Crystal, Space group, System, Functional, Remark, Result
cubic Ni4N, -, "double counting: fixed, kelvin: 600", PBEsol+DMFT at 600 K with no U on the anions and a fixed double counting, -, magnetic-ion contribution to the states at the poorer edge of the DMFT gap (0 if there is no gap or a wide band sets it) 0.00 %
barium strontium bismuth oxide Ba3SrBiO6, No. 148, "(11-20)-oriented surface, top layer Ba2O, then O, from the bulk band edges", r²SCAN, -, surface ionization potential 2.32 eV
calcium tantalum nitride CaTaN2, No. 166, (10-14)-oriented surface, RPBE, -, adsorption energy of atomic nitrogen at the GGA-RPBE level 0.96 eV
B2AsP, No. 26, -, GGA-PBEsol, -, hole effective mass (harmonic mean over directions) 0.325 m_e
silver copper fluoride Ag2CuF4, No. 65, -, r²SCAN, -, closest Cu–F contact distance 1.94 Å; closest Ag–F contact distance 2.37 Å
lanthanum indium selenide LaInSe2, No. 38, free holes, r²SCAN + SOC, "The undoped crystal's own electrons and holes change the coefficient by 10 μV/K or more up to 10¹⁸ per cm³ at 300 K, up to 10¹⁹ at 600 K and up to 10²⁰ at 900 K, and the second set's often at heavier doping and lower temperature too. Those values hang on the gap, and on giving electrons and holes the same relaxation time. r2SCAN usually makes a gap too narrow. HSE06 gives these bands a gap of 0.32 eV", thermopower at 300 K for a doping level of 1e+18 cm⁻³ 305 μV/K; thermopower at 300 K for a doping level of 1e+19 cm⁻³ 205 μV/K; thermopower at 300 K for a doping level of 1e+20 cm⁻³ 71 μV/K
FeTaTe3, P21/m, "(20-1) surface, ending in Te over Ta, Te and Fe", r²SCAN+rVV10, -, vacuum work function 4.80 eV
molybdenum cobalt nickel silicide Mo2CoNi2Si4, No. 164, "(11-20)-oriented surface, slab thickness = 3.8 Å", r²SCAN, -, specific surface energy 1.83 J m⁻²
Ta-Ga compound TaGa2, No. 63, "(001)-oriented surface, top layer a half-occupied layer of TaGa2, then TaGa2", r²SCAN, -, out-of-plane displacement of outer tantalum atoms (positive away from the slab centre) -0.17 Å
BaTb2ZnO5, Pnma, -, r²SCAN, -, high-frequency dielectric constant 4.25; ionic dielectric constant 15.2; index of refraction (n) 2.06; Δn 0.023; sub-bandgap reflectance 0.120; electronic polarizability volume 15.6 Å³ per formula unit
Fe-Rh-Ir compound Fe2Rh6Ir, No. 12, -, r²SCAN, -, iron 3d occupation number per atom 6.5; occupied Fe 3d band centre relative to E_F -3.35 eV; rhodium 4d occupation number per atom 8.2; occupied Rh 4d band centre relative to E_F -2.99 eV; iridium 5d occupation number per atom 7.8; occupied Ir 5d band centre relative to E_F -3.63 eV
AlBP2, No. 156, -, MS1, -, mean atomic volume 16.0 Å3/atom